First-principles data

When CoNiAl2 [P4/mmm] is calculated with rSCAN, the net moment is 1.01 μB/formula unit.

We ran optB88-vdW on Al4RuNiCo2 [Pmm2] and found that its magnetic moment is 0.27 μB per formula unit.

When Bi3Sn3La8 [C2] is calculated with r2SCAN+rVV10, the net moment is 2.49 μB/formula unit.

We ran r²SCAN on RhTi5Sb2 [I4/mcm] and found that its total magnetic moment per formula unit is 0.00 μB.

When Ga4Co6FeMn [I4/mmm] is calculated with PBEsol (remark: another spin order may be lower), the magnetic moment is 9.47 μB per formula unit.

When CoZr2Sc [Pnma] is calculated with r²SCAN, the magnetic moment is 0.00 μB/formula unit.

We ran LDA on Ba2MnGa2O6 [R-3m] (remark: another spin order may be lower) and found that its total spin moment is 3.00 μB/formula unit.

When stannite CdAg2GeSe4 [I-42m] is calculated with r²SCAN, the total spin moment is 0.00 μB per formula unit.

We ran r²SCAN on Nb2Ta2C3 [R-3m] and found that its total magnetic moment per formula unit is 0.00 μB.

We ran r2SCAN+U on CoGd2BaO5 [Immm] and found that its net magnetic moment is 0.00 μB/formula unit.

When CoFeNbSi [F-43m] is calculated with PBEsol+SOC (remark: another spin order may be lower), the net moment is 1.96 μB/formula unit.

We ran r²SCAN on InV2C [P63/mmc] and found that its total magnetic moment is 0.00 μB/formula unit.

We ran r2SCAN+rVV10 on MgBeTe2 [P2/m] and found that its net magnetic moment is 0.00 μB per formula unit.

When Mn2SrAs2 [I4/mmm] is calculated with r²SCAN, the net magnetic moment is 0.00 μB per formula unit.

When CrRb2Se3 [Cmcm] is calculated with r²SCAN, the magnetic moment is 2.00 μB per formula unit.

We ran HSE06 on zinc-blende CdSe and found that its net moment is 0.00 μB/formula unit.

We ran r²SCAN on ULa2O6 [C2/m] and found that its magnetic moment is 0.00 μB per formula unit.

When Al2Ti6C [Fm-3m] is calculated with r²SCAN, the net magnetic moment is 2.36 μB/formula unit.

When Bi2PbTl [P4/mmm] is calculated with r²SCAN, the net magnetic moment is 0.00 μB per formula unit.

When CuPd6Ni [C2/m] is calculated with r²SCAN, the net magnetic moment is 2.5 μB/formula unit.

We ran r²SCAN on Au4ZrSc [P4/mmm] and found that its total magnetic moment is 0.00 μB per formula unit.

When cubic SrVO3 [Pm-3m] is calculated with r²SCAN, the total magnetic moment per formula unit is 1.00 μB.

When MoAg2CsCl8 [P-1] is calculated with r2SCAN+U+rVV10, the total spin moment per formula unit is 1.00 μB.

When TaOI3 [C2/m] is calculated with r2SCAN+D4, the total magnetic moment per formula unit is 0.00 μB.